With DFT-PBEsol, we obtain for rhombohedral Rh2Ni3 (R-3m, rhombohedral) a cell volume V (hexagonal axes) of 178.7 Å³ and a number of atoms in the cell of 15.
Calculations on trigonal La2SF4 (P-3m1, trigonal) with DFT-HSE06 yield a cell volume V (7 atoms) of 154.1 Å³.
Calculations on Hf2RhAu3 (P4mm) with rMS-RPBEl yield a cell volume V of 105.3 Å³ and a number of atoms in the cell of 6.
With SevenNet-0 (machine-learned potential), we obtain for Bi3AlO6 (R3) a cell volume V (hexagonal axes, Z = 3) of 433.4 Å³.